First-principles data

[r2SCAN+rVV10] thallium zinc scandium chloride (TlZnScCl6) (P-31c, trigonal): electric field gradient Vzz at Sc = 0.096 ×10²¹ V/m², scandium electric field gradient (EFG) asymmetry parameter = 0.00, magnitude of the Sc quadrupole coupling constant = 0.512 MHz, highest Sc NQR frequency = 0.110 MHz, electric field gradient Vzz at Cl = -6.66 ×10²¹ V/m², chlorine electric field gradient (EFG) asymmetry parameter = 0.37